Calculated properties

[HSE] half-Heusler LiCaAs [F-43m]: magnetic moment per formula unit = 0.00 μB
[optB86b-vdW] perfluoroethylene [P2_1/c, monoclinic]: total spin moment = 0.00 μB/formula unit
[r²SCAN] Cu5Ga9Se16 [P-4m2]: total magnetic moment = 0.00 μB per formula unit
[r²SCAN] Au2 Lu1 Pd2 [Cmmm, orthorhombic]: magnetic moment = 0.00 μB per formula unit
[r²SCAN] LiHS [C2]: magnetic moment = 0.00 μB/formula unit
[r²SCAN] F8 Rb3 V1 [P6_3mc, hexagonal]: net magnetisation per formula unit = 0.00 μ_B
[PBEsol+SOC] C1 Eu2 N2 O2 [P-3m1, trigonal]: net magnetic moment = 11.92 μB/formula unit
[GGA-PBEsol] Al1 Cu2 Mo1 [P6_3/mmc, hexagonal] (remark: another spin order may be lower): total magnetic moment per formula unit = 0.85 μB
[r²SCAN] Be1 Mg3 Pt5 [P-62m, hexagonal]: magnetic moment per formula unit = 0.00 μB
[r²SCAN+rVV10] Co1 K1 Se2 [C2/c, monoclinic]: magnetic moment = 0.00 μB per formula unit
[r²SCAN] Cr1 Gd1 O4 Sr1 [C2/m, monoclinic]: magnetic moment per formula unit = 7.0 μB
[TPSS] NiO [Fm-3m] (remark: not the ground state): total spin moment = 1.95 μB per formula unit
[r²SCAN+rVV10] Al1 Sb3 Zn3 [P-6m2, hexagonal]: total spin moment = 0.00 μB per formula unit
[r²SCAN+rVV10] La1 Sb1 Te1 [P4/nmm, tetragonal]: total spin moment = 0.00 μB per formula unit
[optB86b-vdW] NaC4 [Immm]: total magnetic moment = 0.00 μB per formula unit
[r²SCAN] MgZrFe4 [F-43m]: net moment = 7.97 μB/formula unit
[r²SCAN+U+rVV10] Co1 O6 Sn1 W1 [Pbcn, orthorhombic]: total magnetic moment per formula unit = 0.00 μB
[r²SCAN] selenium monosulfide [R-3, rhombohedral]: net magnetic moment = 0.00 μB per formula unit
[r²SCAN+U] Fe6O7 [R3]: magnetic moment = 8.00 μB per formula unit
[GGA-PBEsol] Co6 Fe1 Mn5 [Cmmm, orthorhombic]: net moment = 24.7 μB/formula unit
[r²SCAN] B1 C2 Ti1 V2 [Cmcm, orthorhombic]: total spin moment per formula unit = 0.00 μB
[r²SCAN] Ba1 S3 Th1 [Cmcm, orthorhombic]: net magnetic moment = 0.00 μB/formula unit
[r²SCAN] Ti2Al3 [P4/m]: net magnetisation per formula unit = 0.00 μ_B
[r²SCAN] O4 Ru1 Sr1 [Cmc2_1, orthorhombic]: magnetic moment = 0.00 μB/formula unit
[N12-SX] C2 Co1 N2 S1 Se1 [Cm, monoclinic] (remark: doubtful: the run may have ended in a false, metastable or unconverged electronic or spin state; another spin order may be lower): total magnetic moment = 1.00 μB/formula unit
[r²SCAN] Au1 Be2 Rh1 [Fm-3m, cubic]: total magnetic moment = 0.00 μB per formula unit
[GGA-PBEsol] As1 F6 O2 Pt1 [Cmmm, orthorhombic] (remark: another spin order may be lower): magnetic moment = 0.89 μB/formula unit
[r²SCAN+rVV10] Na1 S2 Tm1 [R-3m, rhombohedral] (remark: 4f moments left out): net moment = 0.00 μB/formula unit
[HSE] Ba2 Fe1 O6 Pb1 [P4/mmm, tetragonal] (remark: another spin order may be lower): magnetic moment = 3.94 μB/formula unit
[r²SCAN] zinc-blende ZnS [F-43m, cubic]: net magnetic moment = 0.00 μB per formula unit
[r²SCAN] Co4 Ge3 Mg3 [I4/mmm, tetragonal] (remark: the magnetic order is undecided): total magnetic moment = 0.00 μB per formula unit
[r²SCAN] Cr3 Mg1 O6 [Cmmm, orthorhombic] (remark: another spin order may be lower): net magnetic moment = 7.95 μB/formula unit